Simulation summary

HSE06 run on AgFeLaMgO6 (Pc, no. 7) finished: computed electronic band gap = 1.4 eV